{"compound": "monoclinic SrSn2", "space_group": "C2/m", "method": "PET-OMAD-S (machine-learned potential)", "shear modulus (Hill average) [GPa]": 15.67, "Young's modulus (Hill average) [GPa]": 40.95, "highest zone-centre vibration of the computed cell [cm⁻¹]": 161.8, "Poisson's ratio (Hill average)": 0.307, "longitudinal speed of sound in a polycrystal [km/s]": 3.166, "transverse speed of sound in a polycrystal [km/s]": 1.672}
{"compound": "tetragonal PdAuSn", "space_group": "I4mm", "method": "MACE-MPA-0 (machine-learned potential)", "shear modulus (Hill average) [GPa]": 19.98, "Young's modulus (Hill average) [GPa]": 56.15, "elastic constant C11 [GPa]": 106.7, "elastic constant C12 [GPa]": 87.96, "elastic constant C13 [GPa]": 88.98, "elastic constant C33 [GPa]": 158.5}
{"compound": "orthorhombic lanthanum chromium oxide", "space_group": "Imma", "method": "DFT (PBEsol)", "shear modulus (Hill average) [GPa]": 52.34, "Young's modulus (Hill average) [GPa]": 143.9, "largest spin moment on one atom [μB]": 2.268, "Poisson's ratio (Hill average)": 0.375, "longitudinal speed of sound in a polycrystal [km/s]": 6.125, "experimental value": "LaCrO3 (perovskite, Pnma): ordered moment 2.8 μB (for Cr)"}
{"compound": "pyroxene SrCoGe2O6", "method": "PET-OMat-S (machine-learned potential)", "shear modulus (Hill average) [GPa]": 44.93, "Young's modulus (Hill average) [GPa]": 116.2, "Poisson's ratio (Hill average)": 0.293, "longitudinal speed of sound in a polycrystal [km/s]": 5.575, "transverse speed of sound in a polycrystal [km/s]": 3.018, "elastic Debye temperature [K]": 425.9}
{"compound": "MgZnSe2", "space_group": "P3m1", "method": "PET-MAD-S 1.6 (machine-learned potential)", "shear modulus (Hill average) [GPa]": 21.61, "Young's modulus (Hill average) [GPa]": 57.04, "elastic constant C11 [GPa]": 83.22, "elastic constant C12 [GPa]": 38.80, "elastic constant C13 [GPa]": 33.35, "elastic constant C33 [GPa]": 96.96}
{"compound": "rhombohedral Hg7Se6Te", "space_group": "R3m", "method": "Stillinger-Weber (force field)", "shear modulus (Hill average) [GPa]": 17.45, "Young's modulus (Hill average) [GPa]": 46.82, "elastic constant C11 [GPa]": 73.56, "elastic constant C12 [GPa]": 37.54, "elastic constant C13 [GPa]": 35.63, "elastic constant C33 [GPa]": 79.12}
{"compound": "orthorhombic Mg2CrSO8", "space_group": "Amm2", "method": "DFT (PBEsol)", "shear modulus (Hill average) [GPa]": 45.53, "Young's modulus (Hill average) [GPa]": 111.4, "highest zone-centre vibration of the computed cell [cm⁻¹]": 1153, "energy of mixing from MgCrO4 and MgSO4 in the Cmcm structure [meV/atom]": 8.023, "Poisson's ratio (Hill average)": 0.223, "longitudinal speed of sound in a polycrystal [km/s]": 6.405}
{"compound": "δ-AuSn", "method": "PET-OMAD-S (machine-learned potential)", "shear modulus (Hill average) [GPa]": 25.73, "Young's modulus (Hill average) [GPa]": 70.10, "elastic constant C11 [GPa]": 110.7, "elastic constant C12 [GPa]": 69.95, "elastic constant C13 [GPa]": 63.19, "elastic constant C33 [GPa]": 152.7, "experimental value": "Young's modulus 87 GPa (δ, bulk specimen, nanoindentation)"}
{"compound": "AgMg2AlSe4", "space_group": "I-42m", "method": "PET-OMAD-S (machine-learned potential)", "shear modulus (Hill average) [GPa]": 16.02, "Young's modulus (Hill average) [GPa]": 43.55, "elastic constant C11 [GPa]": 66.35, "elastic constant C12 [GPa]": 45.91, "elastic constant C13 [GPa]": 44.28, "elastic constant C33 [GPa]": 63.23}
{"compound": "rhombohedral LaCdPTe", "space_group": "R-3m", "method": "DFT (PBEsol)", "shear modulus (Hill average) [GPa]": 9.26, "Young's modulus (Hill average) [GPa]": 24.99, "elastic constant C11 [GPa]": 76.58, "elastic constant C12 [GPa]": 21.82, "elastic constant C13 [GPa]": 13.28}
{"compound": "orthorhombic Pb2SnS3", "space_group": "Immm", "system": "relaxed from the Imm2 structure", "method": "DFT (PBEsol)", "shear modulus (Hill average) [GPa]": 33.09, "Young's modulus (Hill average) [GPa]": 83.95, "energy relative to the Immm structure [meV/atom]": 0.00, "Poisson's ratio (Hill average)": 0.269, "longitudinal speed of sound in a polycrystal [km/s]": 3.873, "transverse speed of sound in a polycrystal [km/s]": 2.179}
{"compound": "rhombohedral perovskite BiAlO3", "method": "r2SCAN meta-GGA", "shear modulus (Hill average) [GPa]": 77.54, "Young's modulus (Hill average) [GPa]": 196.2, "elastic constant C11 [GPa]": 318.0, "elastic constant C12 [GPa]": 115.6, "elastic constant C13 [GPa]": 41.93}
{"compound": "Mg3VRh4", "space_group": "R-3m", "method": "PET-OMat-S (machine-learned potential)", "shear modulus (Hill average) [GPa]": 66.83, "Young's modulus (Hill average) [GPa]": 172.8, "elastic constant C11 [GPa]": 230.1, "elastic constant C12 [GPa]": 94.53, "elastic constant C13 [GPa]": 88.82, "elastic constant C33 [GPa]": 249.2}
{"compound": "orthorhombic TaNbNi6", "space_group": "Cmmm", "method": "PET-OMAD-S (machine-learned potential)", "shear modulus (Hill average) [GPa]": 102.9, "Young's modulus (Hill average) [GPa]": 266.6, "highest zone-centre vibration of the computed cell [cm⁻¹]": 260.7, "energy of mixing from TaNi3 and NbNi3 in the I4/mmm structure [meV/atom]": -0.078, "Poisson's ratio (Hill average)": 0.296, "longitudinal speed of sound in a polycrystal [km/s]": 5.701}
{"compound": "Ta10FeCo", "space_group": "I4/mmm", "method": "SevenNet-0 (machine-learned potential)", "shear modulus (Hill average) [GPa]": 20.38, "Young's modulus (Hill average) [GPa]": 59.17, "elastic constant C11 [GPa]": 281.9, "elastic constant C12 [GPa]": 209.5, "elastic constant C13 [GPa]": 207.2, "elastic constant C33 [GPa]": 193.8}
{"compound": "hexagonal NbCoAg", "space_group": "P6_3/mmc", "method": "MACE-MPA-0 (machine-learned potential)", "shear modulus (Hill average) [GPa]": 24.81, "Young's modulus (Hill average) [GPa]": 71.01, "elastic constant C11 [GPa]": 217.7, "elastic constant C12 [GPa]": 192.7, "elastic constant C13 [GPa]": 98.88, "elastic constant C33 [GPa]": 327.2}
{"compound": "Sn6SiGe5", "space_group": "Cm", "method": "DFT (PBEsol)", "remark": "doubtful: it relaxed to a cell whose proportions differ from the given one's by over 8%", "shear modulus (Hill average) [GPa]": 31.10, "Young's modulus (Hill average) [GPa]": 78.20, "highest zone-centre vibration of the computed cell [cm⁻¹]": 361.0, "energy of mixing from SnGe and SnSi in the Imm2 structure [meV/atom]": -0.798, "Poisson's ratio (Hill average)": 0.257, "Vickers hardness (empirical estimate) [GPa]": 4.695}
{"compound": "Y2CuZnAs2O2", "space_group": "P-4m2", "method": "MACE-MPA-0 (machine-learned potential)", "shear modulus (Hill average) [GPa]": 37.38, "Young's modulus (Hill average) [GPa]": 98.99, "elastic constant C11 [GPa]": 167.7, "elastic constant C12 [GPa]": 61.69, "elastic constant C13 [GPa]": 65.48, "elastic constant C33 [GPa]": 128.8}
{"compound": "rhombohedral Zr2InC", "space_group": "R3m", "method": "PET-OMAD-S (machine-learned potential)", "shear modulus (Hill average) [GPa]": 70.43, "Young's modulus (Hill average) [GPa]": 174.2, "elastic constant C11 [GPa]": 217.4, "elastic constant C12 [GPa]": 63.15, "elastic constant C13 [GPa]": 56.65, "elastic constant C33 [GPa]": 204.2}
{"compound": "trigonal BaNbRhO6", "space_group": "P312", "method": "DFT (PBEsol)", "shear modulus (Hill average) [GPa]": 32.01, "Young's modulus (Hill average) [GPa]": 86.15, "elastic constant C11 [GPa]": 176.7, "elastic constant C12 [GPa]": 97.41, "elastic constant C13 [GPa]": 61.21, "elastic constant C33 [GPa]": 100.3}
{"compound": "Cs2KAlCl6", "space_group": "Fm-3m", "method": "PET-OMAD-S (machine-learned potential)", "shear modulus (Hill average) [GPa]": 9.53, "Young's modulus (Hill average) [GPa]": 24.64, "elastic constant C11 [GPa]": 42.87, "elastic constant C12 [GPa]": 8.20, "elastic constant C44 [GPa]": 6.24, "Poisson's ratio (Hill average)": 0.292}
{"compound": "rhombohedral Rb2AuI", "space_group": "R3m", "method": "PET-OMat-S (machine-learned potential)", "shear modulus (Hill average) [GPa]": 4.32, "Young's modulus (Hill average) [GPa]": 11.22, "elastic constant C11 [GPa]": 13.32, "elastic constant C12 [GPa]": 6.76, "elastic constant C13 [GPa]": 6.80, "elastic constant C33 [GPa]": 16.97}
{"compound": "tetragonal LiNaAlGaS4", "space_group": "I-4", "method": "PET-OMat-S (machine-learned potential)", "shear modulus (Hill average) [GPa]": 16.40, "Young's modulus (Hill average) [GPa]": 43.33, "elastic constant C11 [GPa]": 66.59, "elastic constant C12 [GPa]": 27.40, "elastic constant C13 [GPa]": 34.78, "elastic constant C33 [GPa]": 42.45}
{"compound": "trigonal Rb2Sn2SbBi", "space_group": "P3m1", "method": "DFT (PBEsol)", "shear modulus (Hill average) [GPa]": 12.57, "Young's modulus (Hill average) [GPa]": 31.71, "elastic constant C11 [GPa]": 41.41, "elastic constant C12 [GPa]": 16.73, "elastic constant C13 [GPa]": 13.32, "elastic constant C33 [GPa]": 31.96}